At the DFT-PBEsol level, CsCrTe2 (#160) shows a lattice constant a of 4.126 Å, a lattice constant c of 25.30 Å, a density of 5.878 g/cm³, a mean distance to the nearest neighbour of 2.985 Å, a shortest distance from Te to its first shell of neighbours of 2.750 Å and a longest distance from Te to its first shell of neighbours of 2.757 Å.
According to DFT (r2SCAN), Ta4SiSe8 (#216) has a states at the Fermi level of 0.64 per eV per atom.
At the hybrid DFT (HSE06) level, calcium tellurite (#29) shows a computed least direct gap of 4.80 eV.
At the PBE0 level, the Ti-vacancy pair (Ti(In)–V(O)) in cubic indium sesquioxide shows a metastable transition level above valence band (+2/+1) of 2.65 eV.
According to DFT (r2SCAN), MnV3(PO4)4 (#6) has a volume of 11.5 Å³/atom.
According to DFT (r2SCAN), Zn3Al7 (#12) has an electrons per atom (filled shells, Zn 3d) of 9.9, a band centre from the Fermi level (filled shells, Zn 3d) of -7.94 eV, an electrons per atom (filled shells, Al 3p) of 2.4 and a band centre from the Fermi level (filled shells, Al 3p) of -4.53 eV.
According to DFT (r2SCAN), CuPtSbS2 (#36) has a shear modulus of 44.8 GPa, a Young's modulus of 118 GPa, a Poisson ratio of 0.31, a density of 7.71 g/cm³, a hydrostatic bulk modulus of 105 GPa and a universal anisotropy index of 0.37.
According to DFT (r2SCAN), TaAgAl2 (#123) has a field gradient Vzz (Ta) of -0.74 ×10²¹ V/m², a field gradient's asymmetry (Ta) of 0.00, a quadrupole coupling size (Ta) of 57.1 MHz, a highest NQR line (Ta) of 12.2 MHz, a field gradient Vzz (Ag) of 10.9 ×10²¹ V/m² and a field gradient's asymmetry (Ag) of 0.00.
According to DFT (r2SCAN), La3BiO4Se3 (#38) has a percent change of axes for 1 percent of volume (a) of 0.36, a percent change of axes for 1 percent of volume (b) of 0.22 and a percent change of axes for 1 percent of volume (c) of 0.42.
According to r²SCAN+rVV10, C8H8Cl2N4Zn (#68) (remark: without LO-TO splitting) has a top optical phonon of 3206 cm-1.
At the DFT (r2SCAN) level, ScZrCu2 (Fm-3m) shows a volume of 17.1 Å³/atom.
At the DFT (LDA) level, Bi2Ge2O7 (#12) shows an energy of formation of -1.66 eV/atom.